* ScCsP2Se7 [C2, #5]: r2SCAN+rVV10 formation enthalpy -0.80 eV per atom
* Tm2Na2B2TeO10 [P21/c, #14]: r²SCAN average Na Bader charge 0.89 e, average Tm Bader charge 2.26 e, average B Bader charge 2.41 e, average Te Bader charge 3.43 e, average O Bader charge -1.46 e
* InScSr2S5 [Cmc21, #36], electrons as charge carriers: r2SCAN with spin–orbit coupling highest power factor normalised by the relaxation time at 300 K 4.6 ×10¹⁰ W/(m K² s), highest power factor normalised by the relaxation time at 600 K 12 ×10¹⁰ W/(m K² s), highest power factor normalised by the relaxation time at 900 K 18 ×10¹⁰ W/(m K² s)
* MnLiPO5 [P-1, #2]: GGA-PBEsol (remark: doubtful) hole effective mass (harmonic mean over directions) 1.783 m0